First-principles data

r²SCAN run on tetragonal Ca(O2)2 (calcium superoxide) (space group I4/mmm) finished: volume of the unit cell (Z = 2) = 128.9 Å³
r²SCAN run on Au5Ga2Sb2 (space group P-1) finished: volume of the unit cell = 185.1 Å³, number of atoms in the cell = 9